First-principles data

With PBEsol+DMFT, we obtain for an isolated sheet of HfTi2Te6 (hafnium titanium telluride) (No. 162) (1-layer-thick film) a Sommerfeld constant of 12.762 mJ/(mol K²).
With PBEsol+DMFT, we obtain for SrLa2Pd9 intermetallic (No. 166) (at 4 GPa) a Sommerfeld constant of 10.85 mJ/(mol K²).
With PBEsol+DMFT, we obtain for V3W2 intermetallic (No. 166) a Sommerfeld constant of 15.305 mJ/(mol K²).
With PBEsol+DMFT, we obtain for MnNiZn6 intermetallic (No. 139) (at 12 GPa) a Sommerfeld constant of 10.304 mJ/(mol K²).
Calculations on HfTiSe2Te2 (Pm) with PBEsol+DMFT yield a Sommerfeld constant of 4.308 mJ/(mol K²).
Calculations on the (1 1 0) face of full-Heusler ZrNi2In (4.4 Å slab) with PBEsol+DMFT yield a Sommerfeld constant of 16.788 mJ/(mol K²).
With PBEsol+DMFT, we obtain for lacunar spinel Nb4GaS8 a Sommerfeld constant of 17.61 mJ/(mol K²).
Calculations on Sc2Fe3Cu intermetallic (No. 194) with PBEsol+DMFT yield a Sommerfeld constant of 77.52 mJ/(mol K²).
Calculations on FeNiGa2 intermetallic (No. 123) with PBEsol+DMFT yield a Sommerfeld constant of 7.720 mJ/(mol K²).
Calculations on MoIr2Co intermetallic (No. 40) (uniaxial strain ε = +1% along [100]) with PBEsol+DMFT yield a Sommerfeld constant of 11.784 mJ/(mol K²).
With PBEsol+DMFT, we obtain for Hf3Cr3As2P (P-6) a Sommerfeld constant of 22.806 mJ/(mol K²).
With PBEsol+DMFT, we obtain for an isolated sheet of VSnS4 (vanadium tin sulfide) (No. 13) (2 monolayers) a Sommerfeld constant of 37.422 mJ/(mol K²).